Calculated properties

Crystal, Space group, System, Functional, Remark, Result
Sn2ZrS4Te2, P-3m1, at 6 GPa, r²SCAN+rVV10, -, volume change -12.34 %
beta-Ga₂O₃, C2/m, (C_O + Sn_Ga) complex, HSE06 hybrid DFT, C_O–Sn_Ga(+5) may not be converged, (+5/+1) transition level above the valence band 1.99 eV; (+5/+1) transition level below the conduction band 2.20 eV
NaCu₂O₂, Pnma, at a temperature of 300 K, r2SCAN meta-GGA, -, median phonon MFP for thermal transport 28 nm; median phonon group velocity (heat-carrying modes) 2.2 km/s; median phonon lifetime (heat-carrying modes) 12 ps
D019 MoCo₃, -, -, DFT-LDA, -, electronic DOS in a window of about ±0.2 eV centered on the Fermi energy 1.027 states/eV per atom; spin polarization P close to the Fermi level 0.71 %; maximum atom-resolved spin moment 0.113 μ_B
chalcopyrite AgInS2, I-42d, -, GLLB-SC, -, "calculated Eg,dir − Eg (GLLB-SC) 0.00 eV"
ZrAu₆Zn, C2/m, -, r2SCAN meta-GGA, -, real permittivity ε′ at 633 nm -2.2; imaginary part of the dielectric constant at a wavelength of 633 nm 23
TlTmTe₂, R3̄m, -, r²SCAN+rVV10, -, electron DOS effective mass 2.6 m_0; effective density of states for electrons at room temperature 1.1e+20 cm⁻³; splitting between the lowest and second-lowest conduction bands 0.36 eV; effective mass of a hole (m*h) 0.22 m_0; valence band DOS mass 0.22 m_0; effective density of states in the valence band at room temperature 2.6e+18 cm⁻³
Be₂Zn₃Se₄Te, Imm2, -, PET-MAD-S 1.6+D3(BJ) (machine-learned potential), -, K0 65 GPa